{"compound": "TiV₃Sb₂(PO₄)₆", "space_group": "P1", "method": "r2SCAN+U shifted to the HSE06 gap", "calculated onset above band gap [eV]": 0.02, "onset of direct absorption at 10 per μm [eV]": 1.77, "direct absorption at 589 nm [per μm]": 1.5, "efficiency of an ideal solar cell 0.5 μm thick by direct absorption [%]": 12.3}
{"compound": "Ni5Pd", "space_group": "Cmmm", "method": "HSE06", "calculated band gap [eV]": 0.0}
{"compound": "NbSbP₂O₁₀", "space_group": "P4mm", "system": "-0.8% biaxial strain parallel to (001)", "method": "HSE06", "calculated smallest direct gap [eV]": 3.571}
{"compound": "CdOH", "space_group": "C2/m", "method": "r2SCAN+rVV10", "field gradient Vzz (H) [×10²¹ V/m²]": 4.41, "field gradient's asymmetry (H)": 0.00, "quadrupole coupling size (H) [MHz]": 0.305, "highest NQR line (H) [MHz]": 0.229}
{"compound": "ScAu₄Sn", "space_group": "F4̄3m", "system": "in the ScCu₄Sn lattice", "method": "LDA (VWN)", "calculated band gap [eV]": 0.0}
{"compound": "Co₅Ge₃", "space_group": "C2/c", "method": "r2SCAN", "mean Bader basin volume (Co) [Å³]": 11.0, "mean Bader basin volume (Ge) [Å³]": 14.1}
{"compound": "Y8Bi3Sb3", "space_group": "C2", "method": "r2SCAN+rVV10", "sizes of spin moments (with spin-orbit coupling, Y) [μB]": 0.33, "net spin moment (with spin-orbit coupling) [μB per formula unit]": 5.56}
{"compound": "Ba₂CdTaO₆", "space_group": "Fm3̄m", "method": "r2SCAN+D3", "density [g/cm³]": 7.57, "energy above competing phases [meV/atom]": 80, "states at Fermi level [per eV per atom]": 0.43}